InSe (0001) [P6̄m2]/Gd₃BiO₃ (201̄) interface
functional: r²SCAN+rVV10 with HSE06 band edges
remark: 4f levels left out
valence band offset ΔEv (positive if lower in Gd₃BiO₃): -1.10 eV
conduction band offset ΔEc (positive if lower in Gd₃BiO₃): -0.62 eV

YPt₃B (P4mm)
functional: r2SCAN meta-GGA
absorption cross section per unit volume of a small sphere in water from 400 to 700 nm: 12 μm²/μm³
absorption cross section per unit volume of a small sphere in water from 700 to 1350 nm: 3.0 μm²/μm³

Be₂₂Al₃Si₂₄P₄₇ (P2)
functional: LAK
total magnetic moment per atom: 0.00 Bohr magnetons per atom

Y4Mg3 (P6/mmm)
functional: r2SCAN meta-GGA
absorptive part of the interband relative permittivity at 0.5 eV: 86
absorptive part of the interband relative permittivity at 0.75 eV: 42
absorptive part of the interband relative permittivity at 1 eV: 15
absorptive part of the interband relative permittivity at 1.25 eV: 17
absorptive part of the interband relative permittivity at 1.5 eV: 20
absorptive part of the interband relative permittivity at 2 eV: 15

Ca₂TaPt₄Ga₃ (P4̄m2)
functional: r2SCAN meta-GGA
Drude plasma energy ħΩ_p: 2.34 eV
rms band velocity at the Fermi level: 2.85 ×10⁵ m/s
ρ·λ: 27.6 ×10⁻¹⁶ Ω m²
lowest free-carrier plasma energy: 1.23 eV
maximum plasma frequency: 2.73 eV
resistivity–mean free path product along the best axis: 20.1 ×10⁻¹⁶ Ω m²

FeF₂, thin (001)-oriented layer, about 10 Å thick, with bromine in place of the outermost fluorine
functional: r2SCAN meta-GGA
valence band maximum below the vacuum level: 5.11 eV

Ni₁₂PtSb₃ (P4/mmm)
functional: r2SCAN meta-GGA
distance between nearest nickel atoms: 2.56 Å
Ni–Pt nearest-neighbor distance: 2.56 Å
Ni–Sb nearest-neighbor distance: 2.58 Å

Co₂Pt (Immm)
functional: r2SCAN meta-GGA
CIELAB lightness: 84
a*: -2
b* coordinate in CIELAB colour space: 1
CIELAB chroma: 3

LaYSe2 (R3m)
functional: r²SCAN+rVV10
Y–Se nearest-neighbor distance: 2.82 Å
La–Se nearest-neighbor distance: 3.01 Å

CuAlTe2 (R3m), +4.5% uniaxial strain along [1-100]
functional: rev-vdW-DF2
wavenumber of the lowest-lying optical phonon at the Brillouin zone centre (negative if imaginary): 46.58 cm^-1

Mg₃PdIn₃ (P6₃/mmc)
functional: r2SCAN meta-GGA
absorption cross section per unit volume of a small sphere in water from 400 to 700 nm: 9.0 μm²/μm³
absorption cross section per unit volume of a small sphere in water from 700 to 1350 nm: 2.5 μm²/μm³

CdTa₂N₃ (P6₃/mcm), (101̄3) slab
functional: r2SCAN meta-GGA
remark: perhaps lowered by a distortion
surface energy σ: 0.71 J m⁻²

In₃Al₃P₂As₄ (C222)
functional: PET-OMAD-S (machine-learned potential)
K0: 64 GPa

alpha-Al₄SiC₄, conduction electrons
functional: r²SCAN + SOC
Seebeck coefficient α for a doping density of 1e+18/cm³ at 900 K: -610 uV/K
Seebeck coefficient α for a doping density of 1e+19/cm³ at 900 K: -413 uV/K
Seebeck coefficient α for a doping density of 1e+20/cm³ at 900 K: -223 uV/K
Seebeck coefficient α for a doping density of 1e+21/cm³ at 900 K: -71 uV/K

LiSr₂Pt₄Si₃ (P4̄m2)
functional: r2SCAN meta-GGA
principal EFG component Vzz at the Li site: 0.11 ×10²¹ V/m²
EFG asymmetry parameter η at the Li site: 0.00
Li NQCC (absolute value): 0.104 MHz
max. NQR freq. (Li): 0.052 MHz
principal EFG component Vzz at the Sr site: -2.98 ×10²¹ V/m²
EFG asymmetry parameter η at the Sr site: 0.19

CeSm₂Ru₂ (C2/c), (111̄) slab
functional: r2SCAN meta-GGA
vacuum work function: 2.76 eV

Au₃NbTe₄ (P4̄3m), biaxially strained by -2% in the (110) plane
functional: r²SCAN0
calculated minimum direct energy gap: 2.503 eV

In2GaAs3 (I-4m2), at 300 K
functional: r²SCAN+rVV10
frequency ω at which the normalized cumulative κL reaches 50%: 38 cm^-1
frequency ω at which the normalized cumulative κL reaches 90%: 97 cm^-1

KFe(SO₄)₂ (C2/m)
functional: HSE06 hybrid DFT
maximum absolute local magnetic moment on Fe (atomic-sphere integration): 4.09 μB

HfFeIn₅ (P4/mmm)
functional: r2SCAN meta-GGA
shear modulus: 33.1 GPa
tensile modulus: 87.2 GPa
Poisson's ratio ν: 0.32
density: 8.98 g cm⁻³
bulk modulus: 79.2 GPa
AU: 0.16

BiZnO₃ (R3)
functional: r²SCAN+rVV10
formation energy per atom: -1.26 eV atom⁻¹

Au₃NbTe₂Se₂ (Cmm2)
functional: HSE06 + SOC
thermoelectric power of the undoped crystal parallel to the a axis at 900 K: 634 uV/K
thermoelectric power of the undoped crystal parallel to the b axis at 900 K: 659 uV/K
undoped c-axis Seebeck coefficient at 900 K: 486 uV/K

AlRu₇ (P2/m), constrained to the AlCu₇ lattice
functional: r2SCAN meta-GGA
electronic DOS in a window of about ±0.2 eV centered on the Fermi energy: 0.836 states/eV per atom

EuTc(PO₄)₂ (C2/m), 151Eu nuclear gamma resonance (NGR) spectrum
functional: r2SCAN meta-GGA
Eu IS vs. EuF₃: -10.0 mm/s
electric quadrupole interaction parameter eQV_zz for europium: -21.30 mm/s
principal EFG component Vzz at the Eu site: -16.9 ×10²¹ V/m²
EFG asymmetry parameter η at the Eu site: 0.68